Simulation summary

According to anisotropic Eliashberg theory in PBEsol, orthorhombic MnRu2 [Cmcm, no. 63] has a superconducting temperature by anisotropic Eliashberg theory of 2.3 K.
According to anisotropic Eliashberg theory in PBEsol, tetragonal Ta4N5 [I4/m, no. 87] has a superconducting temperature by anisotropic Eliashberg theory of 4.9 K.